With r2SCAN, we obtain for Ga₂AlBN₄ (P-42m) a calculated minimum vertical band gap of 3.408 eV. With r2SCAN+U, we obtain for FeAlO₃ (01-15) (R-3) a surface energy per unit area of 1.7 J m⁻². With HSE06, we obtain for the C–Li complex (C_N–Li_Ga) in gallium(III) nitride (remark: C_N–Li_Ga(+5) can rearrange into a lower defect; C_N–Li_Ga(+5) may not be converged; C_N–Li_Ga(+3) can rearrange into a lower defect; C_N–Li_Ga can rearrange into a lower defect) a charge-state transition level (5+/3+) referenced to the VBM of 0.09 eV and a charge-state transition level (5+/3+) under the CBM of 3.10 eV. Calculations on Sr₈P₅Te (I-4) with r2SCAN+rVV10 yield a plasma frequency ω_p of 1.45 eV, a root mean square (RMS) electron velocity on the Fermi surface of 2.01 ×10⁵ m/s, a resistivity–mean free path product (ρλ) of 51.5 ×10⁻¹⁶ Ω m², a ħω_p,min of 1.44 eV, a maximum Drude plasma frequency of 1.48 eV and a best-axis ρλ of 49.2 ×10⁻¹⁶ Ω m². Calculations on germanium(IV) bromide (C2/c) (at 8 GPa) with rVV10 yield a calculated minimum vertical band gap of 2.032 eV. With r2SCAN+rVV10, we obtain for TlCr₂Te₄ (R-3m) a minimum chromium–tellurium bond distance d_min of 2.74 Å and a minimum thallium–tellurium bond distance d_min of 3.36 Å. With r2SCAN, we obtain for La2OS2 (P21/c) an energy separation between the two highest valence bands of 0.17 eV. Calculations on Zn₂GaCr₃Se₈ (R-3m) (double counting: following, kelvin: 600) with r2SCAN+DMFT at 600 K yield a magnetic-ion contribution to the states at the poorer edge of the DMFT gap (0 if there is no gap or a wide band sets it) of 40 %. With r2SCAN, we obtain for CaAl₅P₃ (P2₁/m) a ΔE_f of -0.6 eV per atom. With HSE06 with spin–orbit coupling, we obtain for holes in Cu2ZnSnS4 (Pmn21) a 900 K Seebeck coefficient when doped to 1e+18 carriers per cubic centimeter of 704 μV K⁻¹, a 900 K Seebeck coefficient when doped to 1e+19 carriers per cubic centimeter of 510 μV K⁻¹, a 900 K Seebeck coefficient when doped to 1e+20 carriers per cubic centimeter of 318 μV K⁻¹ and a 900 K Seebeck coefficient when doped to 1e+21 carriers per cubic centimeter of 150 μV K⁻¹. Calculations on Mg replacing La in La₃SbO₃ (C2/m) (site 4i at 0.13 0 0.9, in the growth that favours it most) with r2SCAN with HSE06 band edges (remark: further charges may be stable) yield a ΔH_f (E_F = E_VBM + E_g/2) of 0.89 eV. With r2SCAN+rVV10, we obtain for C₄H₁₄N₁₂O₂ (P2₁/c) an E_above_hull of 245 meV/atom, an E_coh per atom of 4.11 eV per atom and a theoretical density of 1.73 g/cm^3. With r2SCAN, we obtain for a neutral Rb self-interstitial in RbCaVCl₆ (P312) (27-atom cell) a largest displacement of a host atom of 0.322 Å. Calculations on Sc₂HfZn₃ (P4/mmm) with r2SCAN yield a plasma frequency ω_p of 3.46 eV, a root mean square (RMS) electron velocity on the Fermi surface of 3.62 ×10⁵ m/s, a resistivity–mean free path product (ρλ) of 16.3 ×10⁻¹⁶ Ω m², a ħω_p,min of 2.93 eV, a maximum Drude plasma frequency of 3.70 eV and a best-axis ρλ of 14.4 ×10⁻¹⁶ Ω m². With r2SCAN+D3(BJ), we obtain for a 2D form of cobalt dioxide (R-3m) (1 layer) a cleaving energy of 0.3 J m⁻². With r2SCAN, we obtain for HfTaAlC (P-6m2) an interband ε_2 at 0.5 eV of 25, an interband ε_2 at 0.75 eV of 24, an interband ε_2 at 1 eV of 32, an interband ε_2 at 1.25 eV of 31, an interband ε_2 at 1.5 eV of 26 and an interband ε_2 at 2 eV of 15. Calculations on a neutral Si vacancy defect (next to 4 Si and 8 Ti) in ZrTi₃V₂Si₆ (Pm) (24-atom cell, from the pure elements) with r2SCAN+SOC (remark: doubtful: it includes the strain energy of another functional's geometry) yield an E_f of 1.7 eV. With r2SCAN+U, we obtain for K₂FeF₄ (I4/mmm) a one-dimensional rms displacement of K atoms at 298 K of 0.139 Å, a one-dimensional rms displacement of Fe atoms at 298 K of 0.091 Å and a one-dimensional rms displacement of F atoms at 298 K of 0.156 Å. With r2SCAN, we obtain for Rb₂CuF₆ (I4/mmm) an absolute value of the nuclear quadrupole coupling constant of copper of 75.7 MHz and a highest-frequency Cu NQR line of 37.9 MHz. Calculations on K₂PdF₃Br (010) (Amm2) (19.8 Å film) with GAM yield an E_vac − E_CBM of 4.0 eV. With r2SCAN+U, we obtain for Sr2InUO6 (P21/c) an E_above_hull of 0.0 meV/atom and a theoretical density of 7.04 g/cm^3. With HSE06, we obtain for LaYTe₃ (001) (Cmcm) (terminated by half a layer of LaTe over Te, from the bulk band edges) a surface ionization energy of 4.8 eV. Calculations on FePt₂ (I4/mmm) with r2SCAN yield a main component V_zz of the EFG tensor at Fe of 2.09 ×10²¹ V/m² and a Fe-site field-gradient asymmetry parameter of 0.00. With r2SCAN with spin–orbit coupling, we obtain for p-type transport in calcium indate (Cmcm) a maximum S²σ/τ at room temperature of 29 ×10¹⁰ W/(m K² s), a maximum S²σ/τ at 600 K of 41 ×10¹⁰ W/(m K² s) and a maximum S²σ/τ at 900 K of 43 ×10¹⁰ W/(m K² s).